Calculated properties

When MnGa intermetallic (space group R-3m, no. 166) is calculated with r²SCAN, the u_rms of Mn along c at 298 K is 0.078 Å, the rms thermal displacement of Mn atoms normal to the c axis at 298 K is 0.079 Å, the u_rms of Ga along c at 298 K is 0.099 Å and the rms thermal displacement of Ga atoms normal to the c axis at 298 K is 0.099 Å.
We ran r2SCAN+rVV10 with HSE06 band edges on tetragonal Ta3B2 (111) on top of cubic CsCl (110) (remark: this method failed a lab check: a barrier's change between two metals on one substrate) and found that its Schottky barrier height for electrons is 0.72 eV and its Schottky barrier height for holes is 5.87 eV.
When Ba2AgSbO6 (space group I4/m) is calculated with r2SCAN shifted to the HSE06 gap, the refractive index n (λ → ∞) is 2.53, the high-frequency dielectric constant ε∞ is 6.41, the RI at 589 nm is 3.62, the static electronic birefringence is 0.508, the optical birefringence at 589 nm is 0.544 and the direct absorption onset at α = 1 μm⁻¹ is 2.04 eV.
When Sc2MgZn (space group P4/mmm) is calculated with WC, the N(E) within ~0.2 eV of EF is 1.061 states/eV per atom.
When yttrium bismuth oxide (Y3BiO6) (space group R-3, no. 148) is calculated with GGA-PBEsol (remark: doubtful), the hole effective mass (harmonic mean over directions) is 2.248 m0.
When an In–Zn defect pair (In_Si–Zn_Si) in silicon is calculated with HSE, the (0/1−) charge transition level above the VBM is 0.26 eV and the (0/1−) charge transition level below the CBM is 0.88 eV.
We ran HSE06+D3(BJ) on Br2ClY (space group P1, no. 1) (cell parameters taken from ScBr2Cl) and found that its calculated energy band gap is 4.5 eV.
We ran HSE06 + spin-orbit coupling on holes in Na2LiAlH6 (space group Fm-3m) and found that its peak relaxation-time-normalized power factor at 300 K is 14 ×10¹⁰ W/(m K² s), its peak relaxation-time-normalized power factor at 600 K is 40 ×10¹⁰ W/(m K² s) and its peak relaxation-time-normalized power factor at 900 K is 75 ×10¹⁰ W/(m K² s).
When In5S3Sb3 (space group Pmm2, no. 25) (cell parameters taken from In5Sb3Se3) is calculated with CAM-B3LYP, the calculated minimum direct band gap is 2.789 eV.
When titanium chromium carbide (Ti4CrC5) (space group R-3m, no. 166) is calculated with r²SCAN (remark: metallic, and in good metals electrons carry most of the heat), the B/G ratio is 1.44, the longitudinal wave speed cL is 9.92 km s⁻¹, the sound velocity vT (shear mode) is 5.96 km s⁻¹, the average acoustic velocity is 6.59 km s⁻¹, the T_Debye is 915 K and the κph,min is 2.6 W m-1 K-1.
We ran r²SCAN on barium strontium uranium oxide (Ba2SrUO6) (space group R-3, no. 148) and found that its Ba-site Vzz is 10.1 ×10²¹ V/m², its η of the EFG at Ba is 0.00, its Ba quadrupolar coupling constant CQ (absolute value) is 57.7 MHz, its highest ν_NQR(Ba) is 28.9 MHz, its Sr-site Vzz is 4.31 ×10²¹ V/m² and its η of the EFG at Sr is 0.00.
We ran r²SCAN on molybdenum iron boride (Mo2Fe3B2) (space group Cmmm, no. 65) and found that its net magnetization is 1.1 Bohr magnetons per atom.